First-principles data

With r²SCAN shifted to the HSE06 gap, we obtain for the thallium zinc technetium fluoride Tl2Zn3TcF12 (R-3m) a refractive index perpendicular to the c axis at 589 nm of 1.62 and a refractive index for 589 nm light polarised parallel to the c-axis of 1.63.